First-principles data

formula	symmetry	system	functional	remark	result
ZnAs (zinc monoarsenide)	Pbca, orthorhombic	neutral As-site vacancy, As-rich	DFT (r2SCAN)	-	defect formation energy without geometry optimisation 3.16 eV
BiRb2Cs4As	P-6m2, hexagonal	-	r2SCAN+rVV10	-	E above hull 20 meV atom⁻¹; cohesion energy 1.77 eV per atom; theoretical density 4.14 g/cm^3; ΔEf with SOC -0.475 eV per atom
NaNbSeS	P63mc	-	DFT (r2SCAN)	-	Vzz(Na) -0.84 ×10²¹ V/m²; quadrupole asymmetry parameter for sodium 0.00; Na NQCC (absolute value) 2.12 MHz; position of the highest-frequency peak in the sodium NQR spectrum 1.06 MHz; Vzz(Nb) -3.71 ×10²¹ V/m²; quadrupole asymmetry parameter for niobium 0.00
SnZnNi	F-43m, cubic	-	DFT (r2SCAN)	-	average volume of nickel atoms by Bader partitioning 14.9 Å³; average volume of zinc atoms by Bader partitioning 14.6 Å³; average volume of tin atoms by Bader partitioning 21.3 Å³
MnPt3	P63/mmc	-	PBEsol+DMFT	-	largest persistent d-electron local moment in the paramagnet 3.878 Bohr magnetons; largest instantaneous d-shell magnetic moment 3.997 Bohr magnetons
NiScAs(100)	F-43m, cubic	no spin	DFT (r2SCAN)	-	surface energy σ 1.58 J m-2
hexagonal BaAgP(0001)/rhombohedral indium monoselenide (0001) heterojunction	-	-	r2SCAN+rVV10 with HSE06 band edges	-	valence band offset of BaAgP with respect to InSe 1.79 eV; conduction band offset of BaAgP with respect to InSe 1.40 eV
LiAu3	P4/mmm, tetragonal	-	PET-OMAD-S (machine-learned potential)	without LO-TO splitting	ω_max(Γ) 380 cm^-1
RhPt6Cu	P4/mmm	-	DFT (r2SCAN)	-	slope of ln(magnetic moment) vs. ln(volume) 2.72; bulk modulus 253 GPa
SnGa3CN3	Pm, monoclinic	-	mBEEF	-	CBM effective mass 0.14 m0
C2H3AgN3O4Re	P-1	-	r2SCAN+rVV10	-	magnetization M 0.00 μB per atom
Mo2W6V3(401)	C2/m, monoclinic	-	DFT (r2SCAN)	-	work function 3.96 eV